When Cs2I6Sn (space group No. 225) is calculated with PET-MAD-S 1.6 (machine-learned potential), the cell volume is 1617 Å³ and the number of atoms in the cell is 36.
We ran DFT-r2SCAN on GaN2Zr4 (space group No. 63) and found that its cell volume V (Z = 4) is 438.2 Å³.
We ran bond-order (force field) on CdTe2Zn (space group No. 156) and found that its unit-cell volume is 122.8 Å³ and its number of atoms in the cell is 4.
When ScAgTi2O6 (space group I-42m) is calculated with MACE-MPA-0 (machine-learned potential), the unit cell volume (Z = 2) is 221.9 Å³.
When KPrTe4 (space group No. 125) is calculated with DFT-r2SCAN, the unit-cell volume (12 atoms) is 432.6 Å³.
We ran DFT-HSE06 on Zr5Si (space group Cmmm) and found that its volume of the unit cell is 250.6 Å³, its number of formula units Z is 2 and its volume per atom is 20.89 Å³.
When S2Si (space group No. 137) is calculated with r2SCAN+rVV10, the unit cell volume is 125.2 Å³, the number of atoms in the cell is 6 and the volume per atom is 20.86 Å³.
We ran rev-vdW-DF2 on InGaAl2S4Se2 (space group Cm) and found that its cell volume V is 447.4 Å³ and its number of atoms in the cell is 20.
When N2NbSc (space group No. 160) is calculated with DFT-r2SCAN, the volume of the unit cell (hexagonal axes, 12 atoms) is 131.5 Å³.
When AlB3N3As (space group P-6m2) is calculated with r2SCAN+rVV10, the unit-cell volume is 117.0 Å³ and the number of formula units Z is 1.
We ran EAM (force field) on Ni2Al5 (space group I4/mmm) and found that its unit cell volume (Z = 2) is 188.3 Å³ and its volume per atom is 13.45 Å³.
We ran DFT-r2SCAN on Ba2CuO6Rh (space group No. 12) and found that its volume of the conventional unit cell (Z = 4) is 536.0 Å³ and its volume per atom is 13.40 Å³.
We ran DFT-r2SCAN on SmTl9 (space group No. 12) and found that its cell volume V (Z = 2) is 586.2 Å³.
We ran DFT-PBEsol on MoSi2-type Al2Fe and found that its unit cell volume (Z = 2) is 74.83 Å³.
We ran DFT (LDA) on AlAu2Li (space group No. 225) and found that its cell volume V is 233.3 Å³ and its number of formula units Z is 4.
When Ca2HN (space group No. 227) is calculated with DFT-HSE06, the unit cell volume is 1023 Å³ and the number of formula units Z is 16.